First-principles data

Task: estimate the r2SCAN result for YCuAl3 [I4mm, tetragonal].
Answer: Vzz at the Y nucleus 4.19 ×10²¹ V/m², EFG asymmetry parameter η at the Y site 0.00, Vzz at the Cu nucleus 0.62 ×10²¹ V/m², EFG asymmetry parameter η at the Cu site 0.00, magnitude of the Cu quadrupole coupling constant 3.29 MHz and highest Cu NQR frequency 1.65 MHz

Q: What does r2SCAN give for Co2ZrIn [Fm-3m]?
A: The Im ε_inter at ħω = 3 eV is 16 and the Im ε_inter at ħω = 5 eV is 9.2.

Task: estimate the r²SCAN with HSE06's shift result for amorphous Si77N23 at 2.250 g/cm³ (remark: a learned potential made the glass; this method failed a lab check: refractive index).
Answer: refractive index n at λ = 633 nm 3.604

Q: What does r2SCAN give for ordered Ba0.2Sr0.8O [C2/m, monoclinic]?
A: The F_vib(50 K) is 38 meV atom⁻¹, the F_vib(100 K) is 36 meV atom⁻¹, the F_vib(200 K) is 20 meV atom⁻¹, the F_vib(298 K) is -5 meV atom⁻¹, the F_vib(600 K) is -125 meV atom⁻¹ and the F_vib(1000 K) is -343 meV atom⁻¹.

Task: estimate the r²SCAN+rVV10 with HSE06 band edges result for 1L gallium selenide contacted by ruthenium dioxide (110) (remark: this method failed a lab check: a barrier's change between two contacts, against spectra).
Answer: n-SBH 2.06 eV and p-SBH 0.926 eV

Task: estimate the r2SCAN result for Sr2Al3Si [R-3m, rhombohedral].
Answer: Im ε_inter at ħω = 3 eV 14 and Im ε_inter at ħω = 5 eV 6.3

Task: estimate the HSE06 + SOC result for electron carriers in chalcopyrite MgSnAs2.
Answer: maximum S²σ/τ at 600 K for abs(S) ≥ 100 μV/K 3.3 ×10¹⁰ W/(m K² s)

Task: estimate the HSE06 result for the (010) surface of HgCdS2 [Pmn21] (ending in half a plane of HgS over HgS, from the bulk band edges).
Answer: surface EA 5.07 eV

Task: estimate the r²SCAN+rVV10 with HSE06 band edges result for a vacant magnesium site in spinel Er2MgSe4 (growth conditions most conducive to defect formation).
Answer: E_f(q = +2, EF = E_VBM) 1.67 eV, E_f(q = -1, EF = E_VBM) 2.77 eV and E_f(q = -2, EF = E_VBM) 3.33 eV

Task: estimate the r2SCAN result for Mg2Zn3CdSe4Te2 [P1, triclinic].
Answer: incompressibility 52 GPa

Q: What does rVV10 give for C4H9N7 [P21/m] (at 6 GPa) (remark: doubtful)?
A: The hole conductivity effective mass (directional harmonic mean) is 4.982 m_e.

Q: What does r2SCAN give for ScPd7Te2 [I4/mmm, tetragonal]?
A: The density of states at the Fermi energy including spin-orbit interaction is 0.51 per eV per atom.

Task: estimate the r²SCAN+rVV10 result for NbAu2(10-10) (P6/mmm)/calcium oxide (100) (Fm-3m), lattice match 2 (remark: this method failed a lab check: work of separation).
Answer: work of separation 1.31 J/m²

Q: What does r2SCAN give for YPt5Al2 [I4/mmm]?
A: The temperature coefficient of resistivity at room temperature is 0.36 % per K, the specific electrical resistance at 77 K is 1.9 uOhm cm, the 8 nm wire resistivity at room temperature along the best of three axes is 37 uOhm cm, the current-weighted electron mean free path at room temperature is 27 nm, the τ_Drude (300 K) is 28 fs and the electronic thermal conductivity κe at room temperature estimated using the Wiedemann-Franz law is 71 W m-1 K-1.

Task: estimate the MGGAC result for ScTlGeBr6 [P312, trigonal] (remark: doubtful).
Answer: CBM effective mass 3.55 m_e

Task: estimate the r²SCAN+rVV10 with HSE06 band edges result for a magnesium dopant on a lutetium site in TlLuTe2 [R-3m, rhombohedral] (remark: Its formation energy is below zero at every Fermi level, so either the crystal takes up this defect in bulk, or a competing phase that would limit it isn't listed).
Answer: acceptor ionization energy (0/-) 0.01 eV and acceptor level (0/-) below Ec 0.95 eV

Task: estimate the SevenNet-0 (machine-learned potential) result for MnV2S4 [P-1, triclinic] (remark: not the ground state).
Answer: V/N 15.3 Å3/atom

Q: What does Boltzmann equation in PET-MAD, on a structure that the potential relaxed and DFT didn't give for ZnGa3GeP5 [R3m, rhombohedral] (temperature: 300)?
A: The κC/(κP + κC) at room temperature (phonon BTE, ML potential) is 0.66 %, the proportion of heat-carrying phonon scattering due to 4-phonon interactions at room temperature (Peierls-Boltzmann equation, machine-learning force field) is 11.5 %, the cutoff MFP giving half of the total lattice thermal conductivity at room temperature by the BTE with a machine-learned force field is 285.4 nm, the 300 K lattice thermal conductivity (LTC) along a from the Peierls–Boltzmann equation using a machine-learned potential is 33.87 W m-1 K-1, the BTE-calculated LTC along the b axis at room temperature using a machine-learning force field (MLFF) is 33.87 W m-1 K-1 and the c-axis lattice thermal conductivity at room temperature from the Boltzmann transport equation with a machine-learned potential is 24.29 W m-1 K-1.

Task: estimate the evGW0@r²SCAN result for Zr4Rh4AsP3 [P-43m].
Answer: calculated electronic band gap 1.92 eV

Q: What does r2SCAN give for La4MgRh [F-43m, cubic]?
A: The elastic stiffness constant C11 is 61.2 GPa, the elastic stiffness constant C12 is 34.2 GPa and the elastic stiffness constant C44 is 19.8 GPa.

Task: estimate the HSE06 result for Vac_O-mediated Cl_O diffusion in magnesium oxide (rock-salt, charge state +1) (remark: At the highest saddle the closed shell isn't the lowest electronic state; this method missed its lab check).
Answer: migration energy barrier for 3D percolation 4.83 eV

Q: What does HSE06 + SOC give for p-type conduction in beta-zinc oxalate?
A: The thermoelectric power (TEP) at 600 K with doping of 1e+18 per cubic centimetre is 762 uV/K, the thermoelectric power (TEP) at 600 K with doping of 1e+19 per cubic centimetre is 564 uV/K, the thermoelectric power (TEP) at 600 K with doping of 1e+20 per cubic centimetre is 366 uV/K and the thermoelectric power (TEP) at 600 K with doping of 1e+21 per cubic centimetre is 171 uV/K.

Q: What does r2SCAN give for Na2Sr6Ni [Fm-3m, cubic]?
A: The ΔHf is 0.02 eV atom⁻¹.

Q: What does r²SCAN+rVV10 give for GeSeS [P2_1/c, monoclinic]?
A: The elastic stiffness constant C11 is 27.9 GPa, the elastic stiffness constant C12 is 8.4 GPa, the elastic stiffness constant C13 is 2.7 GPa, the elastic stiffness constant C22 is 24.1 GPa, the elastic stiffness constant C23 is 17.1 GPa and the elastic stiffness constant C33 is 63.4 GPa.